Computed values

r2SCAN+rVV10 run on Cs5BaI6 (C2/m) finished: density of states at the Fermi energy including spin-orbit interaction = 0.41 per eV per atom
r2SCAN+rVV10 run on Rb2Cd2PdCl8 (C2/m) finished: effective mass of holes at 15° to the c-axis = 7.8 m_0, hole eff. mass (15° from bc-plane normal) = 14 m_0, hole effective mass along the b axis = 15 m_0